DFT results

orthorhombic La3Pd4Ge4 (Immm), temperature: 1450, phases: both by r²SCAN => crystal-to-liquid enthalpy change ΔH at 1450 K by ab initio MD 197 kJ/mol, AIMD relative volume change from crystal to melt at 1450 K 5.3 %, ρ_liq (1450 K, AIMD) 7.18 g/cm^3, atomic diffusivity D_avg (melt, 1450 K, AIMD) 1.7 10⁻⁵ cm²/s, AIMD DOS at EF of the melt at 1450 K 0.51 per eV and atom, AIMD crystal volume at 1450 K 22.64 Å³ per atom
orthorhombic HfNi2Pt (Cmcm) by r²SCAN => energy above the convex hull 0.0 meV/atom, E_coh per atom 6.09 eV per atom, electronic DOS g(EF) 0.23 per eV per atom, γ_bare 2.16 mJ/(mol K²), D_calc 14.74 g/cm^3, ΔHf (incl. SOC) -0.747 eV per atom
tetragonal V2Co2Ir2ZnAl (P-4m2) by r²SCAN => energy above the convex hull 0.0 meV/atom, E_coh per atom 5.27 eV per atom, electronic DOS g(EF) 0.71 per eV per atom, γ_bare 13.36 mJ/(mol K²), D_calc 11.23 g/cm^3, ΔHf (incl. SOC) -0.499 eV per atom
orthorhombic Bi2RuO7 (Cmcm) by PET-MAD, harmonic, at constant volume, on a structure that the potential relaxed and DFT didn't => harmonic phonon heat capacity at 298 K calculated with a machine-learned potential 198 J/(mol K)
monoclinic Ag5Au7 (C2/m) by r²SCAN => energy above the convex hull 6 meV/atom, E_coh per atom 3.26 eV per atom, electronic DOS g(EF) 0.26 per eV per atom, γ_bare 7.2 mJ/(mol K²), D_calc 15.25 g/cm^3, ΔHf (incl. SOC) -0.063 eV per atom
CaAu11Al (C2/m) by r²SCAN => energy above the convex hull 15 meV/atom, E_coh per atom 3.61 eV per atom, electronic DOS g(EF) 0.27 per eV per atom, γ_bare 8.3 mJ/(mol K²), D_calc 15.22 g/cm^3, ΔHf (incl. SOC) -0.280 eV per atom
tetragonal La2Pt3InAl4 (P-4m2) by r²SCAN => energy above the convex hull 49 meV/atom, E_coh per atom 5.20 eV per atom, electronic DOS g(EF) 0.57 per eV per atom, γ_bare 13.4 mJ/(mol K²), D_calc 8.85 g/cm^3, ΔHf (incl. SOC) -1.025 eV per atom
orthorhombic La3Ni (Pnma) by r²SCAN => energy above the convex hull 18 meV/atom, E_coh per atom 4.26 eV per atom, electronic DOS g(EF) 0.88 per eV per atom, γ_bare 8.28 mJ/(mol K²), D_calc 6.67 g/cm^3
orthorhombic TmAl (Pbcm) by r²SCAN => energy above the convex hull 0.0 meV/atom, electronic DOS g(EF) 0.63 per eV per atom, γ_bare 2.98 mJ/(mol K²), D_calc 7.28 g/cm^3 [observed: TmAl (phase not stated): density 7.215 g/cm³ (X-ray density)]
monoclinic Na2PbMnBr8 (P2/m) by r2SCAN+U+rVV10 => energy above the convex hull 87 meV/atom, electronic DOS g(EF) 0.29 per eV per atom, γ_bare 8.3 mJ/(mol K²), D_calc 4.44 g/cm^3, ΔHf (incl. SOC) -1.071 eV per atom
tetragonal ZrTiGe (P4/nmm) by PBEsol+DMFT => Sommerfeld coefficient 7.662 mJ/(mol K²)
hexagonal La2Ni2AsP (P-6m2) by PBEsol+DMFT => Sommerfeld coefficient 6.918 mJ/(mol K²)